Calculated properties

Ca2NiAl3 (space group R-3m) was studied in r²SCAN, where its hyperbolic spectral bandwidth Δ(ħω) equals 0.00 eV and its average interband ε₂ between 800 and 2500 nm equals 32. Within r²SCAN, a dilute Sr impurity in D019 GeMn3 (remark: it replaces Mn) is found to have an enthalpy of solution at saturation of 4.48 eV and a misfit volume ΔV of 38.7 Å³ per solute atom. Ga3Sb2 (space group P-3m1) was studied in GGA-PBEsol, where its ρλ along the c-axis equals 17.85 10⁻¹⁶ Ω m². Within SevenNet-l3i5 (machine-learned potential), B2Fe5Ga (space group I4/mcm) is found to have a volume per atom of 10.4 Å3/atom. ordered MoS0.5Se1.5 (space group P-1) was studied in r2SCAN+rVV10, where its frequency of the lowest Γ-point optical mode (negative values denote imaginary frequencies) equals 119.2 cm-1. Within Boltzmann equation in r2SCAN+U, with Ba's mass set to 40, BaCu2O4 (space group Fmmm) (temperature: 300, mass of: Ba, mass: 40.0) is found to have a κC/(κP + κC) at T = 300 K (phonon BTE, r2SCAN+U, mass substitution on one element) of 2.16 %, a τ_4ph⁻¹/τ_tot⁻¹ of heat-carrying modes (300 K, BTE, r²SCAN+U, modified mass for one element) of 10.1 %, a Λ50 at 300 K (phonon BTE, r2SCAN+U, mass of one element changed) of 20.3 nm, a lattice thermal conductivity along the a axis at 300 K from the Boltzmann transport equation using r²SCAN+U, with the mass of one element altered of 30.76 W/mK, a lattice thermal conductivity along the b axis at 300 K (BTE, r2SCAN+U) with the atomic mass of one element modified of 4.15 W/mK and a r²SCAN+U Boltzmann transport lattice thermal conductivity κ_lat along c at 300 K with one element assigned a different mass of 6.26 W/mK. AgBiS3Sn (space group P21/m) was studied in r2SCAN+SOC (remark: The undoped crystal's own electrons and holes change the coefficient by 10 μV/K or more up to 10¹⁸ per cm³ at 900 K, and the second set's often at heavier doping and lower temperature too. Those values hang on the gap, and on giving electrons and holes the same relaxation time. r2SCAN usually makes a gap too narrow. HSE06 gives these bands a gap of 1.23 eV), where its ratio of electrical conductivity to relaxation time along the highest-conductivity axis at 600 K without doping equals 0.0016 ×10¹⁸ per Ω m s, its ratio of electrical conductivity to relaxation time along the highest-conductivity axis at 900 K without doping equals 0.057 ×10¹⁸ per Ω m s, its undoped conductivity-to-relaxation-time ratio in the second most conductive principal direction at 600 K equals 0.0013 ×10¹⁸ per Ω m s, its undoped conductivity-to-relaxation-time ratio in the second most conductive principal direction at 900 K equals 0.047 ×10¹⁸ per Ω m s, its smallest principal value of intrinsic σ/τ at 600 K equals 0.00045 ×10¹⁸ per Ω m s and its smallest principal value of intrinsic σ/τ at 900 K equals 0.018 ×10¹⁸ per Ω m s. Within LDA, a N-on-O substitution (site 2 of 3) in CaMg3O4 (space group Pmmm) (on 1 of 16 sublattice sites) is found to have a M_tot per cell of 0.998 Bohr magnetons and a maximum spin magnetic moment on a single atom of 0.464 Bohr magnetons. Within SevenNet-0 (machine-learned potential), Zn substituting for Ni in NbNiTe5 (space group P21/m) (1 in 4) (remark: doubtful: it includes the strain energy of another functional's geometry) is found to have a substitutional energy of 0.21 eV. Within r2SCAN+SOC, CdCu2GeSe3Te (space group Cm) (remark: The undoped crystal's own electrons and holes change the coefficient by 10 μV/K or more up to 10¹⁸ per cm³ at 300 K, up to 10¹⁹ at 600 K and up to 10²⁰ at 900 K, and the second set's often at heavier doping and lower temperature too. Those values, of which some even have their sign reversed, hang on the gap, and on giving electrons and holes the same relaxation time. r2SCAN usually makes a gap too narrow. HSE06 gives these bands a gap of 0.72 eV) is found to have a Seebeck coefficient at zero doping and T = 300 K of -158 μV/K, a Seebeck coefficient at zero doping and T = 600 K of -110 μV/K and a Seebeck coefficient at zero doping and T = 900 K of -93 μV/K. Within r2SCAN+D3(BJ), Se2Sn (space group R-3m) is found to have an elastic stiffness c44 of 7.12 GPa and a VRH Poisson's ratio of 0.251. A neutral Sr vacancy in Cs5Sr (space group Cmmm) (in the strontium-rich limit) was studied in r²SCAN, where its unrelaxed defect formation energy equals -0.19 eV. Ag2F7FeMg weberite was studied in r2SCAN+U, where its mean atoms-in-molecules (AIM) charge on Ag equals 0.82 e, its mean atoms-in-molecules (AIM) charge on Mg equals 1.80 e, its mean atoms-in-molecules (AIM) charge on Fe equals 2.15 e and its mean atoms-in-molecules (AIM) charge on F equals -0.80 e. C6H4FNO2 (space group P-1) (external pressure of 1.5 GPa) was studied in HSE06+D3, where its volume per atom equals 9.4 Å3/atom. Ag9Au6KRb2 (space group P6/mmm) was studied in phonons alone in r2SCAN, at 300 K, where its electron MFP at 300 K from r²SCAN equals 18.7 nm. Fe2O12Se3 (space group R-3) was studied in r2SCAN+U, where its mean force-constant self-term for Fe equals 234 N/m, its mean force-constant self-term for Se equals 917 N/m and its mean force-constant self-term for O equals 269 N/m. Within r²SCAN, Cl5CuNaSc (space group C2/c) is found to have a magnitude of the Cu quadrupole coupling constant of 6.67 MHz, a frequency of the uppermost Cu NQR line of 3.34 MHz, a scandium electric field gradient (Vzz) of 1.96 ×10²¹ V/m², an EFG asymmetry parameter η at the Sc site of 0.48, a magnitude of the Sc quadrupole coupling constant of 10.4 MHz and a frequency of the uppermost Sc NQR line of 2.18 MHz. Within HSE, YAM (Al2O9Y4) is found to have an ion-clamped dielectric constant of 3.27, an index of refraction (n) of 1.81, a n_max − n_min of 0.030, a R (below Eg) of 0.083 and an optical polarizability of 20.9 Å³ per formula unit. In experiments on Al2O9Y4 (phase not stated), the refractive index is 1.76 (sputtered film, middle of transparent range). Ir3VY2 (space group R-3m) was studied in LAK, where its computed VBM–CBM gap equals 0.00 eV. Within PET-MAD-S 1.6+D3(BJ) (machine-learned potential), AgCuGa2Te3S (space group Cm) (-1.5% biaxial strain in the (001) plane) is found to have a frequency of the lowest Γ-point optical mode (negative values denote imaginary frequencies) of 44.66 cm-1. a (010)-oriented Cl2Cs2F4Ti surface (space group C2/m) (slab thickness = 6.9 Å) was studied in GGA-PBEsol, where its mean distance to the closest neighbouring atom equals 2.253 angstrom, its slab thickness between the outermost nuclei equals 5.380 angstrom and its smallest interatomic separation equals 1.846 angstrom. Sc2Nb2C3 (space group C2/m) was studied in r²SCAN, where its C11 equals 280 GPa, its C12 equals 79.2 GPa, its C13 equals 109 GPa, its C22 equals 367 GPa, its C23 equals 78.7 GPa and its C33 equals 361 GPa. The (100) surface of Co8Al (space group I4/mmm) (11.1 Å film) was studied in r2SCAN+rVV10, where its density of electronic states g(E) within roughly 0.2 eV on either side of the Fermi level equals 0.745 states/eV per atom, its spin polarization ratio near the Fermi energy equals -65.13 % and its maximum spin magnetic moment on a single atom equals 2.072 Bohr magnetons. SnZn4Se5 (space group Imm2) (+1% biaxial strain in the (001) plane) was studied in r²SCAN, where its a equals 4.073 angstrom, its cell parameter along the b axis equals 21.93 angstrom, its c lattice constant equals 5.653 angstrom, its ρ equals 5.097 g/cm³, its mean distance to the closest neighbouring atom equals 2.497 angstrom and its shortest Zn–neighbor distance in the first coordination shell equals 2.437 angstrom. Within r²SCAN, InO8RbSe2 (space group R-3) is found to have a ΔHf of -1.22 eV/atom. BiSb3Te6 (space group R-3m) was studied in HSE06+SOC, where its Seebeck coefficient at zero doping and 300 K with 1/τ(E) ∝ DOS(E) equals -171 μV/K, its Seebeck coefficient at zero doping and 600 K with 1/τ(E) ∝ DOS(E) equals -104 μV/K and its Seebeck coefficient at zero doping and 900 K with 1/τ(E) ∝ DOS(E) equals -90 μV/K. CaMgPdSn (space group F-43m) was studied in r2SCAN+rVV10, where its ρ equals 5.92 g/cm³, its formation energy ΔEcp relative to the most competing phases equals 227 meV per atom, its cohesive energy equals 3.50 eV/atom and its D(EF) equals 0.21 per eV per atom. Within r2SCAN+U, AuNiO2 (space group P63/mmc) is found to have a N(EF) of 0.52 per eV per atom. Within HSE, BaLa2MnS5 (space group I4/mcm) is found to have an ion-clamped dielectric constant of 6.08, an index of refraction (n) of 2.47, a n_max − n_min of 0.008, a R (below Eg) of 0.179 and an optical polarizability of 33.4 Å³ per formula unit. Sc3Si2 (space group P4/mbm) was studied in r²SCAN, where its ΔHf equals -0.77 eV/atom. Within PBEsol+SOC, La2NiPt3Si4 (space group P-4m2) is found to have an electron-phonon resistivity at 300 K of 53.0 uOhm cm. Within HSE, GaO3V (space group Pnma) is found to have a computed Eg^dir of 2.85 eV.